Simulation summary

At the DFT-r2SCAN level, Si on Sc's site in amorphous Sc2O3 (mean over sites) (remark: the same calculation in HSE06 failed its lab check; a learned potential made the glass) shows a (+1/0) defect level above the top of the valence band of 4.00 eV, a (0/−1) defect level above the top of the valence band of 3.79 eV and a (+1/−1) defect level above the top of the valence band of 3.89 eV.
According to r2SCAN+rVV10, ULa2Tl3S6 (No. 12) has a dNN(U–S) of 2.81 Å, a dNN(La–S) of 2.89 Å and a dNN(Tl–S) of 3.23 Å.
According to PET-OMAD-S (machine-learned potential), Pt2Ta3ZrGe4 (No. 8) (ε_[001] = -0.5%, uniaxial) has an average volume per atom of 17 Å³ per atom.
At the DFT-r2SCAN level, a neutral vanadium monovacancy (v_V) in magnesium orthovanadate (Mg3V2O8) (No. 64) (V-rich) shows an unrelaxed formation energy E_f of 17.32 eV and a net magnetic moment change Δμ of 1 μB.
At the r2SCAN+rVV10 with HSE06 band edges level, a S-for-Se substitution (S_Se) in In2BiSe4 (No. 126) (under the most favorable growth conditions for the defect) (remark: further charges may be stable) shows a formation energy ΔEf with the Fermi level at the center of the bandgap of 0.13 eV.
At the DFT-r2SCAN level, Sc3PdAl3Sn2 (P-62m) shows a scandium electric field gradient (Vzz) of 0.25 ×10²¹ V/m², a quadrupole asymmetry parameter for scandium of 0.10, an abs(CQ) for Sc of 1.35 MHz, a frequency of the uppermost Sc NQR line of 0.288 MHz, a palladium electric field gradient (Vzz) of -1.47 ×10²¹ V/m² and a quadrupole asymmetry parameter for palladium of 0.00.
According to DFT-r2SCAN, Fe3Co (P-1) has a 45 component of the elastic stiffness tensor in Voigt notation of -4.0 GPa, a 46 component of the elastic stiffness tensor in Voigt notation of -15.6 GPa and a 56 component of the elastic stiffness tensor in Voigt notation of 1.4 GPa.
According to DFT-PBEsol, MgZn4S3Te2 (Imm2) (remark: doubtful) has a static dielectric constant κ of 10.
According to DFT-r2SCAN, a (001)-oriented VAg2BaS4 surface (No. 23) (Ag-terminated, with 2 S beneath) has an isotropic part of the surface stress tensor (positive for tension) of 0.8 N/m.
At the DFT-r2SCAN level, RuNiCoW (No. 47) shows an ε2 at 0.5 eV excluding the intraband (Drude) term of 71, an ε2 at 0.75 eV excluding the intraband (Drude) term of 71, an ε2 at 1 eV excluding the intraband (Drude) term of 60, an ε2 at 1.25 eV excluding the intraband (Drude) term of 58, an ε2 at 1.5 eV excluding the intraband (Drude) term of 59 and an ε2 at 2 eV excluding the intraband (Drude) term of 41.
According to PBEsol + spin-orbit coupling, Ga2NiHf6 (No. 189) has a TCR at 300 K of 0.34 % per K, an electrical resistivity at 77 K of 19 μΩ cm, a lowest 8 nm nanowire resistivity among the three axes at 300 K of 43 μΩ cm, an electronic mean free path λ at T = 300 K weighted by contribution to the current of 1.7 nm, a Drude relaxation time at 300 K of 4.0 fs and an electronic heat conductivity λe at 300 K by the Wiedemann–Franz–Lorenz law of 8.5 W/(m K).
At the mBEEF level, Cu5Ni (No. 164) shows a total magnetic moment per atom of 0.1 μB/atom.
According to DFT-r2SCAN, a neutral Ni-on-Cu antisite defect (Ni_Cu) in Cu3NiMg2 (No. 166) (24-atom simulation cell) has an electronic DOS in a window of about ±0.4 eV centered on the Fermi energy of 0.454 states/eV per atom.
According to DFT-r2SCAN, Rh4Ti (No. 87) has a N_3d(EF) of Ti in states/(eV·Ti atom) of 0.33 and a N_4d(EF) of Rh in states/(eV·Rh atom) of 0.69.
At the DFT-r2SCAN level, Au3CuTa8 (No. 47) shows a total magnetic moment per atom of 0.0 μB/atom.
According to DFT-r2SCAN, CaHf2Zn9 (R-3m) has an average volume per atom of 16 Å³ per atom.
According to r2SCAN+rVV10, Sr2TeI2 (No. 164) (evaluated at temperature T = 300 K) has a median mean free path of heat-carrying phonons of 25 nm, a median phonon group velocity (heat-carrying modes) of 1.3 km s⁻¹ and a median heat-carrier lifetime of 17 ps.
According to DFT-r2SCAN, ordered ReSTe0.75Se0.25 (No. 160) ((0001) in-plane biaxial strain of +0.5%) has an average volume per atom of 21 Å³ per atom.
According to DFT-r2SCAN, Ga2Rh3Mg3B (No. 189) has a mean imaginary part of the interband dielectric function from 800 to 2500 nm of 43.
According to DFT-r2SCAN, Np2RhKS4 (No. 63) has a N_4d(EF) of Rh in states/(eV·Rh atom) of 0.63, a N_6d(EF) of Np in states/(eV·Np atom) of 0.074, a N_5f(EF) of Np in states/(eV·Np atom) of 0.48 and a N_3p(EF) of S in states/(eV·S atom) of 0.13.
According to DFT-PBEsol, Cu2NiPt (No. 123) has a formation enthalpy of -0.1 eV per atom.
At the r2SCAN with HSE06 band edges level, Cr on Zr's site in c-Zr3N4 (I-43d) (in equilibrium with the phases into which the crystal would decompose) shows a formation energy ΔEf with the Fermi level at the center of the bandgap of 1.78 eV.
At the DD-RSH-CAM level, a F-for-I substitution (F_I) in alpha-beryllium diiodide shows a (0/−2) defect level above the top of the valence band of 5.18 eV and a (0/−2) defect level below the bottom of the conduction band of 0.71 eV.
According to DFT-r2SCAN, InNi4Sb12 (No. 204) has an ε2 at 0.5 eV excluding the intraband (Drude) term of 90, an ε2 at 0.75 eV excluding the intraband (Drude) term of 54, an ε2 at 1 eV excluding the intraband (Drude) term of 37, an ε2 at 1.25 eV excluding the intraband (Drude) term of 31, an ε2 at 1.5 eV excluding the intraband (Drude) term of 32 and an ε2 at 2 eV excluding the intraband (Drude) term of 29.